{"compound": "RuSi(100) [P2_13] covered by ErSb(100) [Fm-3m]", "method": "r2SCAN+rVV10", "remark": "this method failed a lab check: work of separation", "work of separation (WoS) [J m⁻²]": 1.97}
{"compound": "Ga2Ir4ScMg", "space_group": "P4/mmm, no. 123", "method": "optB88-vdW", "electronic density of states near the Fermi level (within about 0.4 eV) [states/eV per atom]": 0.207}
{"compound": "monticellite (CaMgSiO4)", "space_group": "Pnma", "method": "PBE0", "single-crystal elastic constant C33 [GPa]": 229, "single-crystal elastic constant C44 [GPa]": 62.1, "single-crystal elastic constant C66 [GPa]": 52.4}
{"compound": "Pnma SrNbO3(010) on P-3m1 SrZn2P2(10-11)", "method": "r2SCAN+rVV10", "shortest nearest-neighbour distance across the interface [Å]": 2.55, "potential step due to the interface dipole [eV]": -1.01}
{"compound": "Ni4ZrHf2P4", "space_group": "I-42m, no. 121", "method": "MACE-MPA-0 (machine-learned potential)", "lowest optical phonon frequency at Γ (imaginary shown as negative) [1/cm]": 44.81}
{"compound": "Au2CaBaP2", "space_group": "P-3m1, no. 164", "method": "r2SCAN meta-GGA", "nearest-neighbour Au–P distance [Å]": 2.51, "nearest-neighbour Ca–Au distance [Å]": 3.13, "nearest-neighbour Ba–P distance [Å]": 3.39}
{"compound": "Pd2KSb2", "space_group": "C2/m, no. 12", "method": "r2SCAN+rVV10", "volume-normalized absorption cross section of a small nanosphere in water (400–700 nm) [μm²/μm³]": 28, "volume-normalized absorption cross section of a small nanosphere in water (700–1350 nm) [μm²/μm³]": 7.8}
{"compound": "Sr2AgAs2O8", "space_group": "C2/m, no. 12", "system": "(010) surface plane, terminated by a half-occupied layer of O, with Sr2AgAs2O4 beneath, from the bulk band edges", "method": "r2SCAN meta-GGA", "surface electron affinity (EA) [eV]": 6.00}
{"compound": "Cd2N2SeS5", "space_group": "P1, no. 1", "method": "rVV10", "cell volume per atom [Å³ per atom]": 19.5}
{"compound": "2H-MoS2", "space_group": "P6_3/mmc, no. 194", "system": "O_i, optimal growth conditions for forming the defect", "method": "r2SCAN+rVV10 with HSE06 band edges", "remark": "further charges may be stable", "E_form (EF at midgap) [eV]": 1.57}
{"compound": "PtxW1−xSe2 (x = 0.762)", "space_group": "P-3m1, no. 164", "system": "chemically disordered alloy", "method": "r2SCAN+rVV10", "average nearest-neighbor distance d(Pt–Se) [Å]": 2.52, "average nearest-neighbor distance d(W–Se) [Å]": 2.57}
{"compound": "InTa0.9Nb0.1O4", "space_group": "P2/c", "system": "random alloy", "method": "HSE06 hybrid DFT", "computed Eg [eV]": 5.21}
{"compound": "BiInTi6", "space_group": "Pm-3, no. 200", "method": "r2SCAN meta-GGA", "enthalpy of formation [eV per atom]": -0.19}
{"compound": "Zr3Te2Se", "space_group": "R32, no. 155", "method": "DFT-LDA", "enthalpy of formation [eV per atom]": -1.16}
{"compound": "Li2Pb9(P4O13)2(P2O7)2", "space_group": "P-1", "method": "r2SCAN meta-GGA", "average Bader volume of Li [Å3]": 3.2, "average Bader volume of Pb [Å3]": 21.6, "average Bader volume of P [Å3]": 2.9, "average Bader volume of O [Å3]": 15.6}
{"compound": "zircon-type ThGeO4", "system": "mobile holes (h⁺)", "method": "r2SCAN+SOC", "highest power factor normalised by the relaxation time at 300 K [×10¹⁰ W/(m K² s)]": 51, "highest power factor normalised by the relaxation time at 600 K [×10¹⁰ W/(m K² s)]": 77, "highest power factor normalised by the relaxation time at 900 K [×10¹⁰ W/(m K² s)]": 83}
{"compound": "La0.5Y0.5Sc0.75In0.25O3/BaSnO3 on La0.5Y0.5Sc0.75In0.25O3(001)", "method": "a dielectric-dependent hybrid+SOC", "hole barrier from the first layer into the second layer [eV]": 0.704, "computed bandgap of the first layer [eV]": 6.516, "computed bandgap of the second layer [eV]": 3.644}
{"compound": "ZrP2S6", "space_group": "P4_2/m, no. 84", "system": "H_i", "method": "HSE06 hybrid DFT", "transition level (+/−) above Ev [eV]": 1.86, "transition level (+/−) below Ec [eV]": 0.64}
{"compound": "SrPtAs2", "space_group": "P2/m", "method": "optB88-vdW", "computed Eg [eV]": 0.00}
{"compound": "C6H16Ag2Br4N2", "space_group": "P2_1/c, no. 14", "method": "r2SCAN+rVV10", "ratio of bulk to shear moduli (K/G)": 2.46, "longitudinal speed of sound [km s⁻¹]": 2.92, "transverse elastic wave velocity vt [km s⁻¹]": 1.50, "Debye velocity [km s⁻¹]": 1.68, "Debye temperature [K]": 221, "κph,min [W m-1 K-1]": 0.64}
{"compound": "CdIn2CrCl6", "space_group": "I4/m", "method": "r2SCAN+U+rVV10", "E_above_hull [meV atom⁻¹]": 27, "density ρ [g/cm³]": 3.97}
{"compound": "MnNi5", "space_group": "Cmmm", "system": "(131) surface, ending in MnNi5 over MnNi5", "method": "r2SCAN meta-GGA", "magnetic moment within the atomic spheres of the uppermost Ni atoms [μB]": 0.81, "magnetic moment within the atomic spheres of the uppermost Mn atoms [μB]": 3.83}
{"compound": "Fe2GdGeP", "space_group": "I4mm, no. 107", "system": "Mössbauer hyperfine parameters of 155Gd", "method": "r2SCAN meta-GGA", "Gd IS (vs. SmPd3 source) [mm/s]": 0.58, "Gd quadrupole coupling constant [mm/s]": -3.32, "Vzz at the Gd nucleus [×10²¹ V/m²]": -7.54, "EFG asymmetry (Gd)": 0.35}
{"compound": "Ga5CoSm", "space_group": "P4/mmm, no. 123", "method": "r2SCAN meta-GGA", "volume-normalized absorption cross section of a small nanosphere in water (400–700 nm) [μm²/μm³]": 9.5, "volume-normalized absorption cross section of a small nanosphere in water (700–1350 nm) [μm²/μm³]": 5.1}